Calculated properties

Formula, Space group, Case, expt., Functional, Remark, Result
SrMg2Rh2, "P4/mbm, tetragonal", -, -, HISS, -, density of states within about 0.2 eV of the Fermi level 0.208 states/eV per atom
Ta3Nb5, "P4/mmm, tetragonal", -, -, r2SCAN, -, density of states within about 0.2 eV of the Fermi level 1.441 states/eV per atom
TiTaMo3, "Fmm2, orthorhombic", -, -, BEEF-vdW, -, density of states within about 0.2 eV of the Fermi level 0.945 states/eV per atom
RhPtGe, "F-43m, cubic", "(110) slab, 10.1 Å film", -, r2SCAN+SOC, -, density of states within about 0.2 eV of the Fermi level 0.450 states/eV per atom
Zr2S, "P6_3/mmc, hexagonal", +0.75% uniaxial strain along [0001], -, HSEsol, -, "density of states within about 0.2 eV of the Fermi level 0.321 states/eV per atom; energy relative to the unstrained cell 0.830 meV/atom; uniaxial stress, positive in tension 1.823 GPa"
Ti6In2C, "Fm-3m, cubic", -, -, BEEF-vdW, -, density of states within about 0.2 eV of the Fermi level 1.354 states/eV per atom; spin polarisation near the Fermi level -21.50 %; largest spin moment on one atom 0.279 μB
SrMgNiGa, R3m, -, -, r2SCAN-L, -, density of states within about 0.2 eV of the Fermi level 0.572 states/eV per atom; mean Fermi velocity 4.964 10⁵ m/s
RuGa, "Immm, orthorhombic", -, -, SG4, -, density of states within about 0.2 eV of the Fermi level 0.749 states/eV per atom; mean Fermi velocity 4.253 10⁵ m/s
SrRu2Ge2, Fddd, -, -, rMS-RPBEl, -, density of states within about 0.2 eV of the Fermi level 0.257 states/eV per atom
BaPtGe3, I4mm, -, -, r2SCAN+SOC, -, density of states within about 0.2 eV of the Fermi level 0.320 states/eV per atom
Mn3Sn, "Pm-3m, cubic", -, "Mn3Sn (phase not stated): ordered moment 3 μB (for Mn, approximate, non-collinear 120 degree order)", TM, not the ground state, density of states within about 0.2 eV of the Fermi level 1.120 states/eV per atom; mean Fermi velocity 1.510 10⁵ m/s; spin polarisation near the Fermi level -50.55 %; largest spin moment on one atom 2.286 μB
Pd4AgGaP, P4/mmm, -, -, HSE06, -, density of states within about 0.2 eV of the Fermi level 0.306 states/eV per atom